Computed values

When CsRbK2Br4 (P2/m) is calculated with PBEsol, the unit cell volume (8 atoms) is 313.0 Å³.

We ran MACE-MPA-0 (machine-learned potential) on Zr3RhFe2Al3 (P-62m) and found that its unit cell volume (Z = 1) is 147.8 Å³ and its volume per atom is 16.42 Å³.

When Mn5As4 (Cmc21) is calculated with r2SCAN, the cell volume (Z = 4) is 622.1 Å³ and the volume per atom is 17.28 Å³.

When ZrReSi (P-62m) is calculated with r2SCAN, the cell volume V (9 atoms) is 144.2 Å³ and the volume per atom is 16.02 Å³.

When CuZn3 (P63/mmc) is calculated with PET-OMAD-S (machine-learned potential), the unit cell volume (8 atoms) is 103.1 Å³ and the volume per atom is 12.88 Å³.

When B2O3 (Ia-3) is calculated with r2SCAN, the volume of the conventional unit cell is 2123 Å³ and the number of atoms in the cell is 120.

When pyrochlore Lu2V2O7 (Fd-3m) is calculated with r2SCAN+D3(BJ), the cell volume V (88 atoms) is 962.4 Å³.

When Li2LaGa (Fm-3m) is calculated with r2SCAN, the volume of the conventional unit cell (16 atoms) is 327.5 Å³.